Calculated properties

Pt5Ga3 in No. 55, ε = -3% along [001], all other strain components zero by r²SCAN+SOC → N(E) within ~0.4 eV of EF 0.270 states/eV per atom
Ra2LaMoO6 in No. 139, nitrogen-for-oxygen substitution (N(O)), substitution level 1/18 by PBEsol → N(E) within ~0.4 eV of EF 0.301 states/eV per atom
Y2Nb3C4 in No. 12 by r²SCAN+SOC → N(E) within ~0.4 eV of EF 0.317 states/eV per atom
V6IrAu in No. 200 by OFR2 → N(E) within ~0.4 eV of EF 1.068 states/eV per atom
Ti2SiAs3 in No. 115 by PBEsol → N(E) within ~0.4 eV of EF 0.332 states/eV per atom
Nb2CrMn in No. 123 by LDA → N(E) within ~0.4 eV of EF 0.742 states/eV per atom
Ir2CoPdSi2 in P3m1 by PBEsol → N(E) within ~0.4 eV of EF 0.648 states/eV per atom, spin polarization P close to the Fermi level -25.05 %, maximum local spin moment 1.081 Bohr magnetons
C11b Cr2Al in I4/mmm, V substituting for Cr, 1 in 18 by HSE06 → N(E) within ~0.4 eV of EF 0.470 states/eV per atom